DFT results

Calculations on In on Sr's site in Sr2InTaO6 (P21/c) with HSE06 yield a trap level Et − Ev (+/-) of 3.40 eV and a trap depth Ec − Et (+/-) of 2.44 eV. With LAK, we obtain for Ga2SeTe2 (Imm2, No. 44) (remark: doubtful) an electron effective mass of 0.31 m₀. With r²SCAN, we obtain for Mo3Mn8Ru (P3m1, No. 156) an atomic volume of 13.2 A^3/atom. With r²SCAN, we obtain for RbK2Gd(PO4)2 (P-3m1, No. 164) a Bader partial charge averaged over Rb sites of 0.89 e, a Bader partial charge averaged over K sites of 0.87 e, a Bader partial charge averaged over Gd sites of 2.26 e, a Bader partial charge averaged over P sites of 3.86 e and a Bader partial charge averaged over O sites of -1.58 e. With r²SCAN, we obtain for Sc2NbGe2 (P4/mbm) a zz component of the Sc electric-field-gradient tensor in its principal axis system of -0.56 ×10²¹ V/m², an EFG asymmetry parameter η at the Sc site of 0.07, an absolute value of the nuclear quadrupole coupling constant of scandium of 3.00 MHz, a highest Sc NQR frequency of 0.643 MHz, a zz component of the Nb electric-field-gradient tensor in its principal axis system of 7.58 ×10²¹ V/m² and an EFG asymmetry parameter η at the Nb site of 0.00. With HSE06, we obtain for baddeleyite-type ScOF (remark: or more) a HSE06 hole effective mass along the heaviest direction of 50 m₀. With r²SCAN, we obtain for Ba6Au2Al (Immm, No. 71) an atomic volume of 42.0 A^3/atom. With HSE06 + spin-orbit coupling, we obtain for n-type carriers in ordered Hf0.75Ti0.25O2 (P-1, No. 2) (remark: The electrons are so heavy that they may hop rather than move in bands, which the calculation assumes) a S at carrier concentration 1e+18 cm⁻³ and T = 900 K of -844 μV/K, a S at carrier concentration 1e+19 cm⁻³ and T = 900 K of -645 μV/K, a S at carrier concentration 1e+20 cm⁻³ and T = 900 K of -447 μV/K and a S at carrier concentration 1e+21 cm⁻³ and T = 900 K of -248 μV/K.